Computed values

[r2SCAN+U] CuMg6CoO8 (P4/mmm): minimum Mg–O interatomic distance = 2.08 angstrom, minimum Cu–O interatomic distance = 2.09 angstrom, minimum Co–O interatomic distance = 2.10 angstrom
[r2SCAN+rVV10] Fm-3m Pt(110) on P-3m1 La2O3(01-11): shortest film–substrate distance = 2.05 angstrom, interface dipole potential step ΔV = 1.95 eV
[r²SCAN] tetragonal FePd5Au4 (#123): g(EF) = 0.50 per eV per atom
[r²SCAN] rhombohedral Y3Pt8Zn (#160): n(Y 4d) per atom summed over filled states = 2.1, occupied Y 4d band centre relative to EF = -3.23 eV, n(Pt 5d) per atom summed over filled states = 9.0, occupied Pt 5d band centre relative to EF = -3.59 eV, n(Zn 3d) per atom summed over filled states = 10, occupied Zn 3d band centre relative to EF = -7.49 eV
[HSE] monoclinic Na2CdGe2S6 (#9), geometry optimized with r2SCAN: calculated bandgap = 3.45 eV
[PET-MAD-S 1.6+D3(BJ) (machine-learned potential)] stannite Ag2CdGeSe4: VRH shear modulus G = 12.33 GPa, modulus of elasticity (Hill average) = 34.30 GPa, elastic tensor component C11 = 61.60 GPa, elastic tensor component C12 = 47.76 GPa, elastic tensor component C13 = 46.84 GPa, elastic tensor component C33 = 64.65 GPa
[r2SCAN+U] monoclinic YMnF7 (#14): ratio of bulk modulus to shear modulus = 1.58, longitudinal elastic wave velocity (vl) = 5.40 km s⁻¹, transverse wave speed cT = 3.17 km s⁻¹, Debye-averaged speed of sound = 3.51 km s⁻¹, θ_Debye = 444 K, minimal lattice thermal conductivity (k_min) = 1.2 W/(m·K)
[r²SCAN] CaC2-III (#12): electron effective mass for density of states calculations = 0.99 m₀, density of states effective mass of holes mdh = 7.37 m₀, minimum CB to CB+1 separation ΔE_min around the CBM = 2.09 eV, smallest principal value of the conduction-band effective mass tensor = 0.39 m₀, heaviest principal electron mass = 0.64 m₀, splitting between the spin-up and spin-down conduction band minima = 0.00 eV
[HSE] tetragonal ordered PbZr0.75Ti0.25O3 (#107), Pb 4f7/2 photoelectron line: core-level-to-VBM binding energy difference = 135.07 eV
[r²SCAN] tetragonal Y2MgFeC (#123): 400–700 nm absorption cross section per volume of a sphere in water in the small-particle limit = 16 μm²/μm³, 700–1350 nm absorption cross section per volume of a sphere in water in the small-particle limit = 8.0 μm²/μm³
[r²SCAN] rhombohedral Hf3MnFe8 (#160): mean net atomic charge of Hf from Bader analysis = 1.36 e, mean net atomic charge of Mn from Bader analysis = 0.28 e, mean net atomic charge of Fe from Bader analysis = -0.55 e
[r²SCAN] triclinic ZnAl2SeS3 (#1): mean atomic volume = 21.7 Å^3/atom
[HSE06 + SOC] orthorhombic BaCaMgAsP (#36), p-type carriers: thermopower S with 1e+18 carriers/cm³ at 600 K = 541 uV/K, thermopower S with 1e+19 carriers/cm³ at 600 K = 346 uV/K, thermopower S with 1e+20 carriers/cm³ at 600 K = 170 uV/K, thermopower S with 1e+21 carriers/cm³ at 600 K = 56 uV/K
[r²SCAN] tetragonal ScPd2In7 (#139): n(In 5p) per atom summed over filled states = 2.0, occupied In 5p band centre relative to EF = -3.38 eV
[r²SCAN] LiIn2PaS6 (R3): splitting of the top two valence bands = 0.01 eV
[GGA-PBEsol] cubic MnCu3 (#221) (remark: not the ground state): Debye temperature from elastic constants = 368.9 K